Formula  Symmetry  Case  Functional  Result
BiYO<sub>4</sub>  P2<sub>1</sub>/c  at 600 K  r²SCAN  lattice thermal conductivity (a) 1.3 W/(m K); lattice thermal conductivity (b) 1.6 W/(m K); lattice thermal conductivity (c) 1.9 W/(m K)
ScVO4  P2/c  at 300 K  r²SCAN  lattice thermal conductivity 3.2 W/(m K); isotopically pure lattice thermal conductivity 3.2 W/(m K); lattice thermal conductivity in 100 nm grains 3.0 W/(m K); lattice thermal diffusivity 1.1 mm²/s; isochoric heat capacity 2.96 MJ/(m³ K); heat capacity weighted anharmonic linewidth percent of frequency 4.8
elpasolite Rb2NaAlF6  Fm-3m  at 300 K  r²SCAN  lattice thermal conductivity 2.9 W/(m K); isotopically pure lattice thermal conductivity 2.9 W/(m K); lattice thermal conductivity in 100 nm grains 2.3 W/(m K); lattice thermal diffusivity 1.2 mm²/s; isochoric heat capacity 2.51 MJ/(m³ K); heat capacity weighted anharmonic linewidth percent of frequency 4.0
CsCuS4  P212121  at 300 K  r2SCAN+rVV10  lattice thermal conductivity 0.78 W/(m K); isotopically pure lattice thermal conductivity 0.79 W/(m K); lattice thermal conductivity in 100 nm grains 0.68 W/(m K); lattice thermal diffusivity 0.53 mm²/s; isochoric heat capacity 1.48 MJ/(m³ K); heat capacity weighted anharmonic linewidth percent of frequency 4.0
ZnCu<sub>2</sub>SiSe<sub>3</sub>S  Cm  at 600 K  r²SCAN  lattice thermal conductivity 2.4 W/(m K); isotopically pure lattice thermal conductivity 2.5 W/(m K); lattice thermal conductivity in 100 nm grains 1.4 W/(m K); lattice thermal diffusivity 1.2 mm²/s; isochoric heat capacity 2.00 MJ/(m³ K); heat capacity weighted anharmonic linewidth percent of frequency 6.1
AuGeAs  C2  at 300 K  r²SCAN  lattice thermal conductivity 20 W/(m K); isotopically pure lattice thermal conductivity 20 W/(m K); lattice thermal conductivity in 100 nm grains 8.0 W/(m K); lattice thermal diffusivity 11 mm²/s; isochoric heat capacity 1.79 MJ/(m³ K); heat capacity weighted anharmonic linewidth percent of frequency 0.47
BaSrSi  Pnma  at 300 K  r²SCAN  lattice thermal conductivity 1.2 W/(m K); isotopically pure lattice thermal conductivity 1.2 W/(m K); lattice thermal conductivity in 100 nm grains 0.96 W/(m K); lattice thermal diffusivity 1.1 mm²/s; isochoric heat capacity 1.11 MJ/(m³ K); heat capacity weighted anharmonic linewidth percent of frequency 2.2
MnIn2Se3S  P1  at 600 K  r2SCAN+rVV10  lattice thermal conductivity (a) 1.7 W/(m K); lattice thermal conductivity (b) 1.8 W/(m K); lattice thermal conductivity (c) 2.2 W/(m K)
lonsdaleite Si  -  at 600 K  r²SCAN  lattice thermal conductivity (a) 55 W/(m K); lattice thermal conductivity (b) 55 W/(m K); lattice thermal conductivity (c) 47 W/(m K)
MnOF  C2/m  at 600 K  r2SCAN+U  lattice thermal conductivity (a) 2.6 W/(m K); lattice thermal conductivity (b) 9.0 W/(m K); lattice thermal conductivity (c) 10 W/(m K)
Gd<sub>2</sub>NBr<sub>3</sub>  P-1  at 300 K  r2SCAN+rVV10  lattice thermal conductivity 0.88 W/(m K); isotopically pure lattice thermal conductivity 0.88 W/(m K); lattice thermal conductivity in 100 nm grains 0.76 W/(m K); lattice thermal diffusivity 0.61 mm²/s; isochoric heat capacity 1.44 MJ/(m³ K); heat capacity weighted anharmonic linewidth percent of frequency 3.5
Ti<sub>2</sub>PbO<sub>5</sub>  Pmmn  at 300 K  r²SCAN  lattice thermal conductivity (a) 4.1 W/(m K); lattice thermal conductivity (b) 3.0 W/(m K); lattice thermal conductivity (c) 1.4 W/(m K)
IrCa<sub>3</sub>O<sub>6</sub>  P2<sub>1</sub>/c  at 300 K  r²SCAN  lattice thermal conductivity (a) 2.9 W/(m K); lattice thermal conductivity (b) 3.1 W/(m K); lattice thermal conductivity (c) 3.2 W/(m K)
CdBaAsF  P4/nmm  at 300 K  r²SCAN  lattice thermal conductivity 3.1 W/(m K); isotopically pure lattice thermal conductivity 3.2 W/(m K); lattice thermal conductivity in 100 nm grains 2.1 W/(m K); lattice thermal diffusivity 1.9 mm²/s; isochoric heat capacity 1.69 MJ/(m³ K); heat capacity weighted anharmonic linewidth percent of frequency 2.6
ZnLuPO  R-3m  at 300 K  r²SCAN  lattice thermal conductivity (a) 7.4 W/(m K); lattice thermal conductivity (b) 7.4 W/(m K); lattice thermal conductivity (c) 4.2 W/(m K)
NaCaMn<sub>2</sub>H<sub>2</sub>P<sub>3</sub>O<sub>12</sub>  C2/c  at 600 K  r2SCAN+U  lattice thermal conductivity (a) 1.6 W/(m K); lattice thermal conductivity (b) 1.6 W/(m K); lattice thermal conductivity (c) 1.6 W/(m K)